{"formula": "MgZnGaAl2", "sg": "I4mm", "xc": "PET-OMAD-S (machine-learned potential)", "volume of the unit cell [Å³]": 179.9, "number of formula units Z": 2}
{"formula": "Ga4P2AsSb", "sg": "Cm", "xc": "PBEsol", "volume of the unit cell [Å³]": 362.2, "number of formula units Z": 2}
{"formula": "Ni2CuSn", "sg": "Ama2", "xc": "SevenNet-0 (machine-learned potential)", "volume of the unit cell [Å³]": 212.8, "number of formula units Z": 4}
{"formula": "Hf6In2N", "sg": "P-3m1", "xc": "r2SCAN", "volume of the unit cell (9 atoms) [Å³]": 175.6}
{"formula": "mercuric chromate", "sg": "I41/amd", "xc": "r2SCAN+U", "volume of the unit cell [Å³]": 323.8, "number of formula units Z": 4}
{"formula": "Pd4Se", "sg": "P-421c", "xc": "r2SCAN+SOC", "volume of the unit cell [Å³]": 158.2, "number of formula units Z": 2}
{"formula": "gamma-TiCu", "sg": "P4/nmm", "xc": "EAM (force field)", "volume of the unit cell [Å³]": 59.38, "number of formula units Z": 2}
{"formula": "SrO", "sg": "P4/nmm", "xc": "r2SCAN+rVV10", "volume of the unit cell (Z = 2) [Å³]": 64.52, "volume per atom [Å³]": 16.13}